Simulation summary

PBEsol predicts that NiY2Si in Amm2, orthorhombic (using the Y2IrSi cell parameters) has a N(E) within ~0.2 eV of EF of 0.985 states/eV per atom and a Fermi-surface average of vF of 2.183 10⁵ m/s.

r2SCAN predicts that InAgCa4 in P2_1/m, monoclinic has a theoretical E_gap of 0.00 eV.

r2SCAN gives PtGeTe in Pbca a formation energy per atom of -0.51 eV atom⁻¹.

r²SCAN + SOC gives rhenium nitride tetrachloride in I4, tetragonal (remark: The undoped crystal's own electrons and holes change the coefficient by 10 μV/K or more up to 10¹⁹ per cm³ at 900 K, and the second set's often at heavier doping and lower temperature too. Those values hang on the gap, and on giving electrons and holes the same relaxation time. r2SCAN usually makes a gap too narrow. HSE06 gives these bands a gap of 1.87 eV) a S (undoped, τ ∝ 1/DOS, 600 K) of -652 uV/K and a S (undoped, τ ∝ 1/DOS, 900 K) of -428 uV/K.

r²SCAN+rVV10 gives Fm-3m AcH2(111) on I4/mcm TiSb2(112) a work of interfacial separation of 1.44 J/m2, a minimum atom–atom distance between film and substrate of 3.00 Å and a Φ(AcH2) − Φ(TiSb2) of -2.20 eV.

r²SCAN with HSE06's shift predicts that a-Ta13.7W5.8Ti3.2Te6.4O70.9 (remark: a learned potential made the glass) has a theoretical Tauc band gap of 4.056 eV and a n at 633 nm of 2.097.

LDA (VWN) gives Ga3Cu2 in P-3m1, trigonal ([0001] axis strained uniaxially by +1.5%) a N(E) within ~0.2 eV of EF of 0.370 states/eV per atom.

r2SCAN gives SrSi6 in Cmcm, orthorhombic a mean atomic volume of 19.3 A^3/atom.

r2SCAN gives K3NiH5 in P4/mbm an average electron effective mass of 1.40 m_0.

r2SCAN gives Sc3MgRu2 in P4/mmm an rms displacement of Sc along c at 298 K of 0.085 Å, an rms displacement of Sc perpendicular to c at 298 K of 0.081 Å, an rms displacement of Mg along c at 298 K of 0.106 Å, an rms displacement of Mg perpendicular to c at 298 K of 0.105 Å, an rms displacement of Ru along c at 298 K of 0.087 Å and an rms displacement of Ru perpendicular to c at 298 K of 0.068 Å.

r2SCAN predicts that In3RhMg2 in Pmma, orthorhombic has a Rh 4d contribution to N(EF) in states per eV per Rh atom of 0.33, an In 5s contribution to N(EF) in states per eV per In atom of 0.058 and an In 5p contribution to N(EF) in states per eV per In atom of 0.37.

HSE06 gives VBrCl2 in P-1, triclinic a theoretical smallest direct band-gap energy Eg,dir of 2.82 eV.

r2SCAN predicts that Ga2AuLa in Cmcm, orthorhombic has a zz component of the La electric-field-gradient tensor in its principal axis system of 4.11 ×10²¹ V/m², a size of the La NMR quadrupolar coupling CQ of 20.5 MHz, a maximum lanthanum nuclear quadrupole resonance (NQR) frequency of 4.39 MHz, a zz component of the Ga electric-field-gradient tensor in its principal axis system of -1.36 ×10²¹ V/m² and a gallium electric field gradient (EFG) asymmetry parameter of 0.13.

r2SCAN predicts that L12 Ni3Mn in Pm-3m, cubic (absolute temperature 300 K) has a heat-carrier mean free path (median) of 21 nm, a median phonon group velocity (heat-carrying modes) of 2.7 km s⁻¹ and a thermal-conductivity-weighted median phonon lifetime of 7.5 ps.

r²SCAN+U gives Ba7Cr(BO3)6 in P-1 (at 300 K) a κ_lat of 1.1 W/(m·K), a lattice thermal conductivity κl in the absence of isotopic disorder of 1.2 W/(m·K), a lattice thermal conductivity at a crystallite size of 100 nm of 1.0 W/(m·K), a lattice thermal diffusivity of 0.58 mm²/s, a constant-volume volumetric heat capacity ρc_v of 1.98 MJ/(m³ K) and a heat-capacity-weighted relative anharmonic linewidth (% of phonon frequency) of 3.4.

r2SCAN gives Zn4Cu2Y3 in C2/m, monoclinic an unscreened Drude plasma energy of 4.74 eV, an unscreened plasma energy (minimum over polarisation directions) of 4.35 eV, a ħω of the lowest plasmon of 12.88 eV, a localised surface plasmon Q factor (−ε1/ε2) for 633 nm light of 1.3, a fraction of incident sunlight absorbed by an opaque specimen of 30 % and a VLT (10 nm film) of 48 %.

r2SCAN gives Au6AgGe in P4/mmm, tetragonal a color coordinate L* of 84, a CIE a* of 4, a b* of 7 and a C* value in CIELAB color space of 8.

r2SCAN predicts that Zr8Si in I4/mmm, tetragonal has an unscreened Drude plasma energy of 3.06 eV, an unscreened plasma energy (minimum over polarisation directions) of 3.00 eV, a ħω of the lowest plasmon of 16.59 eV, a localised surface plasmon Q factor (−ε1/ε2) for 633 nm light of 0.32, a fraction of incident sunlight absorbed by an opaque specimen of 36 % and a VLT (10 nm film) of 22 %.

r2SCAN predicts that iron tetraboride in P6_3/mmc, hexagonal has a magnetic moment of 0.22 Bohr magnetons per atom.

r²SCAN+U gives Mn2Li12O9 in P1, triclinic a distance between the nearest manganese and oxygen atoms of 1.84 Å and a distance between the nearest lithium and oxygen atoms of 1.85 Å.

HSE06 + SOC predicts that mobile electrons in Sn2ZnBeAs4 in I-42m, tetragonal has an absolute Seebeck coefficient S(T = 900 K) at doping level N = 1e+18 cm⁻³ of -452 uV/K, an absolute Seebeck coefficient S(T = 900 K) at doping level N = 1e+19 cm⁻³ of -289 uV/K and an absolute Seebeck coefficient S(T = 900 K) at doping level N = 1e+20 cm⁻³ of -138 uV/K.

r²SCAN+rVV10 gives NbS3-I in P-1 (at 300 K) a heat-carrier mean free path (median) of 54 nm, a median phonon group velocity (heat-carrying modes) of 2.9 km s⁻¹ and a thermal-conductivity-weighted median phonon lifetime of 17 ps.

r2SCAN predicts that MgIr6Al5 in Immm has a mean atomic volume of 13.5 A^3/atom.

r2SCAN gives Zr9Re4P in P63/mmc a mean atomic volume of 19.9 A^3/atom.